Q: What does WC give for ZnMnF6 (R-3)?
A: The magnetic moment per formula unit is 3.00 μB.

Q: What does r2SCAN give for Sc3O4 (P2/c)?
A: The net magnetic moment is 0.00 μB per formula unit.

Q: What does r2SCAN+rVV10 give for Sb4Te3Se3 (R3m)?
A: The magnetic moment per formula unit is 0.00 μB.

Q: What does r2SCAN+rVV10 give for SbAs (Pmna)?
A: The magnetic moment is 0.00 μB per formula unit.

Task: estimate the r2SCAN result for Y2Co3Ni (R-3m).
Answer: net magnetic moment 3.09 μB per formula unit

Task: estimate the r2SCAN+rVV10 result for GaAlSb2 (P-4m2).
Answer: net moment per formula unit 0.00 μB

Task: estimate the optPBE-vdW result for Hf2VTiO8 (C222) (remark: another spin order may be lower).
Answer: magnetic moment 1.00 μB per formula unit

Task: estimate the r2SCAN result for VCr2C2 (Cmcm).
Answer: total spin moment per formula unit 0.00 μB

Q: What does r2SCAN+U give for Lu2Cr2O7 (P41212) (remark: the magnetic order is undecided)?
A: The net magnetic moment is 4.00 μB per formula unit.

Task: estimate the vdW-DF3-opt2 result for SrI2 (Pnma).
Answer: total spin moment per formula unit 0.00 μB

Task: estimate the PBE result for ScTiAs (I4/mmm).
Answer: magnetic moment 0.00 μB/formula unit

Task: estimate the r2SCAN result for CaGdO2 (I41/amd).
Answer: magnetic moment per formula unit 0.00 μB

Q: What does r2SCAN give for CoNiCuGa (F-43m)?
A: The magnetic moment per formula unit is 0.00 μB.

Task: estimate the r2SCAN result for MgSb2VO6 (R3) (remark: another spin order may be lower).
Answer: net moment 1.0 μB/formula unit

Task: estimate the rev-vdW-DF2 result for CuSiS3 (C2/m).
Answer: net magnetic moment per f.u. 0.36 μ_B

Q: What does r2SCAN give for CuCr5S8 (I-4m2)?
A: The magnetic moment is 15.00 μB/formula unit.